r2SCAN predicts that Cs$_{2}$SrV$_{2}$O$_{7}$ in R$\bar{3}$m, no. 166 has a magnetic moment of 0.00 Bohr magnetons per atom.

r2SCAN gives NdH2F in Fm-3m, no. 225 (remark: 4f moments left out) a magnetic moment of 0.00 Bohr magnetons per atom.

r2SCAN gives Si$_{6}$P$_{2}$S in Pmma, no. 51 a magnetic moment of 0.00 Bohr magnetons per atom.

r2SCAN gives FeTi$_{2}$N$_{3}$ in P$\bar{3}$m1, no. 164 (remark: the magnetic order is undecided) a magnetic moment of 0.00 Bohr magnetons per atom.

r2SCAN+rVV10 predicts that Cs$_{2}$NaEuBr$_{6}$ in Fm$\bar{3}$m, no. 225 (remark: the magnetic order is undecided) has a magnetic moment of 0.00 Bohr magnetons per atom.

r2SCAN+rVV10 gives K$_{2}$CuTaS$_{4}$ in Fddd, no. 70 a magnetic moment of 0.00 Bohr magnetons per atom.

r2SCAN predicts that DyNbN2 in P63/mmc (remark: 4f moments left out) has a magnetic moment of 0.00 Bohr magnetons per atom.

r2SCAN+rVV10 predicts that CaHg$_{5}$TlF in P4/nmm, no. 129 has a magnetic moment of 0.00 Bohr magnetons per atom.

r2SCAN+rVV10 gives Ba$_{2}$LaCuSe$_{4}$ in Cmc2$_{1}$, no. 36 a magnetic moment of 0.00 Bohr magnetons per atom.

PBE gives Ta3B7 in P6/m a magnetic moment of 0.00 Bohr magnetons per atom.

r2SCAN+rVV10 predicts that CsBiF$_{6}$ in R$\bar{3}$, no. 148 has a magnetic moment of 0.00 Bohr magnetons per atom.

r2SCAN+rVV10 gives AlPS4 in I222 a magnetic moment of 0.00 Bohr magnetons per atom.

r2SCAN predicts that LiZn2BO4 in I-4 has a magnetic moment of 0.00 Bohr magnetons per atom.

r2SCAN predicts that Zr$_{4}$CdC$_{3}$ in R$\bar{3}$m, no. 166 has a magnetic moment of 0.00 Bohr magnetons per atom.

r2SCAN predicts that YFe$_{3}$Co$_{2}$ in P6/mmm, no. 191 has a magnetic moment of 1.80 Bohr magnetons per atom.

PBE gives Rb$_{2}$OsO$_{5}$ in P6$_{3}$/mmc, no. 194 a magnetic moment of 0.00 Bohr magnetons per atom.